Calculated properties

| compound | space group | theory | vibrational entropy (50 K) [J/(mol K)] | vibrational entropy (100 K) [J/(mol K)] | vibrational entropy (200 K) [J/(mol K)] | vibrational entropy (298 K) [J/(mol K)] | vibrational entropy (600 K) [J/(mol K)] | vibrational entropy (1000 K) [J/(mol K)] |
|---|---|---|---|---|---|---|---|---|
| monoclinic CuPdTeO6 | No. 15 | r²SCAN | 9.0 | 36.0 | 98.1 | 155.7 | 287.1 | 395.1 |
| hexagonal V5Ge3 | No. 193 | r²SCAN | 12.0 | 54.4 | 146.4 | 214.4 | 347.2 | 447.2 |